Compound  Method  Remark  Result
tetragonal XeIF7(112) grown on cubic lithium chloride (100), coincidence cell 2  r2SCAN+rVV10  -  work of separation 0.289 J/m²; shortest distance across 2.10 Å; interface dipole -0.180 eV
cubic iridium(110) grown on monoclinic ScAl3N4(010) [wurtzite (11-20)]  r2SCAN+rVV10  this method failed a lab check: work of separation  work of separation 3.21 J/m²
cubic strontium chloride (111) grown on cubic lithium oxide (111)  r2SCAN+rVV10  -  work of separation 0.213 J/m²; shortest distance across 2.62 Å; interface dipole 0.365 eV
tetragonal cadmium silicon arsenide (110) grown on tetragonal magnesium germanium arsenide (110)  r2SCAN+rVV10  -  work of separation 1.57 J/m²; shortest distance across 2.36 Å; interface dipole 0.11 eV
orthorhombic Ir3Si4(100) grown on cubic ScRh3(100)  r2SCAN+rVV10  -  work of separation 5.40 J/m²; shortest distance across 2.22 Å; contact potential -0.28 eV
tetragonal diplatinum silicide (101) grown on tetragonal Hf2Ge(211)  r2SCAN+rVV10  -  work of separation 3.21 J/m²; shortest distance across 2.32 Å; contact potential 1.00 eV
Rh(001) on TiO2(101) (anatase structure)  r2SCAN+rVV10  this method failed a lab check: a work of adhesion's change between two substrates  work of separation 1.44 J/m²; work of adhesion (at most twice the metal's surface energy) 1.44 J/m²; contact angle 122 degrees
hexagonal niobium diselenide (0001) grown on cubic ZrRu(111)  r2SCAN+rVV10  -  work of separation 2.58 J/m²; shortest distance across 2.43 Å; contact potential 1.69 eV
rhombohedral Bi2Te2Se(0001) grown on orthorhombic Ag5SbS4(110)  r2SCAN+rVV10  -  work of separation 0.26 J/m²; shortest distance across 2.96 Å; interface dipole -0.21 eV
I4/mmm MoSi2(001) on C2/m CuNbO3(110)  r2SCAN+rVV10  this method failed a lab check: work of separation  work of separation 1.87 J/m²
rhombohedral RbHoS2(10-14) grown on tetragonal strontium disulfide (112)  r2SCAN+rVV10  -  work of separation 0.640 J/m²; shortest distance across 2.78 Å; interface dipole -0.616 eV
orthorhombic Ag3Sn(001) grown on monoclinic bismuth tetratitanate (100)  r2SCAN+rVV10  this method failed a lab check: work of separation  work of separation 0.34 J/m²